thortveitite-type Mn2P2O7 was studied in revPBE+D3 (remark: D3 may have made this false; in its own antiferromagnetic order), where its total magnetic moment equals 0.00 μB/formula unit. V4Cu5O12 [C2/c] was studied in r²SCAN+rVV10 (remark: another spin order may be lower), where its net moment equals 2.99 μB/formula unit. Within DFT (r2SCAN), Tl2MgRh3O8 [P6_3/mmc] (remark: the magnetic order is undecided) is found to have a total magnetic moment of 0.00 μB per formula unit. Within HSE12s, ErRu2Sn [I4/mmm] (remark: another spin order may be lower) is found to have a magnetic moment per formula unit of 3.18 μB. Within r²SCAN+rVV10, Ba3Cu2Ge2O3 [I4/mmm] is found to have a total spin moment per formula unit of 0.00 μB. Within DFT-PBEsol, NaDySSe [R3m] (remark: another spin order may be lower) is found to have a magnetic moment per formula unit of 5.0 μB. Within r²SCAN+rVV10, WBe2C2 [P6_3/mmc] is found to have a total magnetic moment per formula unit of 0.00 μB. Within DFT (r2SCAN), CsTlTiO3 [Cmcm] is found to have a net magnetisation per formula unit of 0.00 μ_B. AlWO4 [P-1] was studied in r²SCAN+U, where its magnetic moment equals 0.00 μB per formula unit. LiV4O5 [P-1] was studied in DFT (r2SCAN), where its total magnetic moment equals 0.05 μB per formula unit. Within DFT (r2SCAN), BaAlRhO4 [Pmmn] is found to have a total magnetic moment of 0.00 μB per formula unit. CuNiCr2O8 [C2/m] was studied in r²SCAN+U, where its magnetic moment equals 0.00 μB/formula unit. Within hybrid DFT (HSE06), Ag24(AsO4)7(PO4) [R3] is found to have a net magnetisation per formula unit of 0.00 μ_B. Within r²SCAN+rVV10, FeGeTe3 [Pm] is found to have a total magnetic moment of 0.00 μB per formula unit. YFe2O6 [P-31m] was studied in r²SCAN+U, where its magnetic moment per formula unit equals 0.00 μB. Within r²SCAN+U, CaMg2VF8 [Cmmm] is found to have a total spin moment of 3.0 μB/formula unit. Ca3Fe2O5Cl2 [I4/mmm] was studied in DFT (r2SCAN) (remark: other calculations of this phase find no net moment), where its net magnetic moment equals 9.39 μB per formula unit. Within DFT (r2SCAN), Mg3MoN4 [P-1] is found to have a total spin moment of 0.00 μB per formula unit. Within r²SCAN+D4, O2H4I3Cl [Pm] is found to have a magnetic moment of 0.00 μB/formula unit. Within DFT-PBEsol, U4SbPN4 [Cmmm] (remark: another spin order may be lower) is found to have a magnetic moment of 5.97 μB/formula unit. Within BEEF-vdW, YbCuSb [P6_3/mmc] is found to have a magnetic moment per formula unit of 0.00 μB. BeSiSbP [Cc] was studied in DFT (r2SCAN), where its magnetic moment equals 0.00 μB/formula unit. Within DFT (r2SCAN), Fe2Pt2Ni5 [C2/m] is found to have a net magnetic moment of 10.32 μB per formula unit. L12 CrPd3 [Pm-3m] was studied in DFT-PBEsol (remark: not the ground state), where its magnetic moment equals 2.60 μB/formula unit. Within DFT (r2SCAN), AcIrInSn2 [P4/nmm] is found to have a magnetic moment of 0.00 μB/formula unit. NaYbP2S6 [P-1] was studied in BEEF-vdW, where its net magnetisation equals 0.97 μB per formula unit. VNiBi [P63/mmc] was studied in rMS-RPBEl (remark: not the ground state), where its net moment equals 2.01 μB/formula unit. CoNiZnF6 [P4_2nm] was studied in PBE+U (remark: another spin order may be lower), where its total magnetic moment equals 1.00 μB per formula unit. Within DFT (r2SCAN), Ba2Mg3Cd [R-3m] is found to have a total magnetic moment of 0.00 μB/formula unit. L12 Mn3Ir was studied in revPBE+D3, where its net magnetic moment equals 1.35 μB per formula unit. PdGeS [Cc] was studied in r²SCAN+rVV10, where its net magnetic moment equals 0.00 μB per formula unit. Within DFT (r2SCAN), LaPdZn4Si2 [P4/mmm] is found to have a net magnetisation of 0.00 μB per formula unit.